Simulation summary

Within r2SCAN, Cu3SiO4 (I-42m, no. 121) is found to have a Curie transition temperature of 96 K, a mean-field ordering temperature of 111 K, a paramagnetic Curie–Weiss temperature of 111 K and a width of the magnon spectrum of 71 meV.